DFT-HSE06 predicts that Sn on Zn's site in amorphous InGaZnO4 (mean over sites) (remark: this method failed its lab check; a learned potential made the glass; only 1 of 6 sites gave a value) has an effective correlation energy U (charge +1) of -0.55 eV.

r²SCAN+rVV10 predicts that cubic LuIr2(110) on a cubic Au(110) substrate, fit 3 has a work of separation of 3.49 J/m², a shortest distance across of 2.60 Å and a contact potential of -0.135 eV.

DFT-r2SCAN predicts that BeNbTe in Cmcm, no. 63 has a resistivity at 300 K of a square wire 8 nm wide in r2SCAN of 46.0 μΩ cm.

r²SCAN+rVV10 with HSE06 band edges gives rhombohedral GeSb2Te4(0001)/cubic La2Zr2O7(110) a valence offset (film less substrate) of 1.95 eV.